## K₃ClF₆ (space group P2₁/c, No. 14)
DFT-r2SCAN results
m_h* (2° from a): 14 m_e

## SrCaBiSbO₆ (space group P222, No. 16)
DFT-r2SCAN results
a-axis hole mass m_h,a: 0.87 m_e
hole effective mass along the b axis: 0.96 m_e
effective mass of holes in the c direction: 4.9 m_e

## C4H6Ag2Mo4N6O13 (space group P-1)
r²SCAN+rVV10 results
hole effective mass along [101]: 1.9 m_e

## Ho₂Be₂SiO₇ (space group P4̄2₁m, No. 113)
DFT-r2SCAN results
hole effective mass m_h* in the (001) plane: 6.8 m_e
effective mass of holes in the c direction: 6.1 m_e

## Sr2YGaTe5 (space group Cmc21)
r²SCAN+rVV10 results
hole effective mass along the b axis: 0.44 m_e
a-axis hole mass m_h,a: 1.3 m_e
effective mass of holes in the c direction: 1.7 m_e

## KTlO (space group C2/m, No. 12)
DFT-r2SCAN results
hole eff. mass (23° from [101]): 1.0 m_e
hole effective mass along the b axis: 2.2 m_e
hole eff. mass (17° from [101̄]): 2.8 m_e

## Ba₂PbCeO₆ (space group R3̄, No. 148)
DFT-r2SCAN results
hole effective mass m_h* in the (001) plane: 1.5 m_e
effective mass of holes in the c direction: 1.2 m_e

## LiPuS2 (space group R-3m)
DFT-r2SCAN results
hole effective mass m_h* in the (001) plane: 0.48 m_e
effective mass of holes in the c direction: 4.1 m_e

## CsDyCdTe3 (space group Cmcm)
r²SCAN+rVV10 results
a-axis hole mass m_h,a: 0.21 m_e
effective mass of holes in the c direction: 1.1 m_e
hole effective mass along the b axis: 2.2 m_e

## Sr₃WN₄ (space group Pmn2₁, No. 31)
DFT-r2SCAN results
hole effective mass along the b axis: 1.6 m_e
a-axis hole mass m_h,a: 3.1 m_e
effective mass of holes in the c direction: 4.1 m_e

## CePaV2O8 (space group C2)
r²SCAN+U results
effective mass of holes at 6° to the c-axis: 2.2 m_e
hole effective mass m_h* at 6° from the (100) normal: 14 m_e
hole effective mass along the b axis: 30 m_e

## Ag₂Al₂TeSe₃ (space group C2, No. 5)
r²SCAN+rVV10 results
hole effective mass m_h* at 29° from the (100) normal: 0.53 m_e
hole effective mass along the b axis: 1.2 m_e
effective mass of holes at 29° to the c-axis: 1.5 m_e

## Yb₂Cu(SO₄)₂(TeO₃)₂ (space group P1̄, No. 2)
DFT-r2SCAN results
effective mass of holes in the c direction: 15 m_e

## CuAlGeTe₄ (space group I4̄, No. 82)
r²SCAN+rVV10 results
hole effective mass m_h* in the (001) plane: 0.38 m_e
effective mass of holes in the c direction: 0.55 m_e

## AgPH2Se2 (space group C2/m)
r²SCAN+rVV10 results
hole effective mass along the b axis: 0.40 m_e
effective mass of holes at 7° to the c-axis: 1.2 m_e
hole effective mass m_h* at 7° from the (100) normal: 7.5 m_e

## Ba₅AlRh₂O₁₁ (space group Pnma, No. 62)
DFT-r2SCAN results
hole effective mass along the b axis: 3.8 m_e
effective mass of holes in the c direction: 5.1 m_e
a-axis hole mass m_h,a: 6.0 m_e

## NaHoCl₄ (space group P2/c, No. 13)
r²SCAN+rVV10 results
m_h* (20° from a): 2.3 m_e
m_h at 20° to the (001) plane normal: 10 m_e
hole effective mass along the b axis: 18 m_e

## Na₂RaCl₄ (space group Cmcm, No. 63)
r²SCAN+rVV10 results
hole effective mass along the b axis: 2.3 m_e
a-axis hole mass m_h,a: 4.8 m_e
effective mass of holes in the c direction: 11 m_e

## RbKAgH3 (space group P21/m)
DFT-r2SCAN results
hole effective mass m_h* at 7° from the (100) normal: 1.3 m_e
hole effective mass along the b axis: 8.5 m_e
effective mass of holes at 7° to the c-axis: 14 m_e

## KScO₂ (space group P6₃/mmc, No. 194)
DFT-r2SCAN results
hole effective mass m_h* in the (001) plane: 1.4 m_e
effective mass of holes in the c direction: 34 m_e

## CdCrPuO₆ (space group P3̄1c, No. 163)
DFT-r2SCAN results
hole effective mass m_h* in the (001) plane: 2.4 m_e
effective mass of holes in the c direction: 4.0 m_e

## NaSbI₄ (space group C2/m, No. 12)
r²SCAN+rVV10 results
hole effective mass along the b axis: 1.2 m_e
hole effective mass m_h* at 16° from the (100) normal: 1.6 m_e
effective mass of holes at 16° to the c-axis: 2.3 m_e

## AgAlS2 (space group Pna21)
DFT-r2SCAN results
a-axis hole mass m_h,a: 1.6 m_e
effective mass of holes in the c direction: 2.7 m_e
hole effective mass along the b axis: 4.7 m_e

## Ba₂GaAsTe₅ (space group Cmc2₁, No. 36)
r²SCAN+rVV10 results
a-axis hole mass m_h,a: 0.35 m_e
effective mass of holes in the c direction: 0.38 m_e
hole effective mass along the b axis: 48 m_e

## Na₂PbMnCl₆ (space group R3, No. 146)
r²SCAN+U+rVV10 results
hole effective mass m_h* in the (001) plane: 3.5 m_e
effective mass of holes in the c direction: 2.8 m_e

## TlI₃ (space group R3̄m, No. 166)
r²SCAN+rVV10 results
hole effective mass m_h* in the (001) plane: 2.2 m_e
effective mass of holes in the c direction: 0.28 m_e

## NdTbH₂I₄ (space group P6̄m2, No. 187)
r²SCAN+rVV10 results
hole effective mass m_h* in the (001) plane: 1.4 m_e
effective mass of holes in the c direction: 1.5 m_e

## Hf₂ON₂ (space group P1, No. 1)
DFT-r2SCAN results
m_h* (9° from b*): 0.91 m_e
hole eff. mass (9° from [101̄]): 1.2 m_e
hole eff. mass (13° from [101]): 5.9 m_e

## NaVBr₄ (space group P1̄, No. 2)
r²SCAN+U+rVV10 results
hole effective mass m_h* at 6° from the (100) normal: 1.4 m_e
effective mass of holes at 6° to the c-axis: 5.9 m_e
hole effective mass m_h* at 2° from [010]: 9.0 m_e

## Sb2TeSe2 (space group Pnma)
r²SCAN+rVV10 results
hole effective mass along the b axis: 0.077 m_e
effective mass of holes in the c direction: 0.31 m_e
a-axis hole mass m_h,a: 0.32 m_e

## LiSr₂BiS₄ (space group Imma, No. 74)
DFT-r2SCAN results
a-axis hole mass m_h,a: 0.64 m_e
effective mass of holes in the c direction: 2.1 m_e
hole effective mass along the b axis: 3.1 m_e

## RbAgGa₂Cl₈ (space group P3̄, No. 147)
r²SCAN+rVV10 results
hole effective mass m_h* in the (001) plane: 7.4 m_e
effective mass of holes in the c direction: 8.5 m_e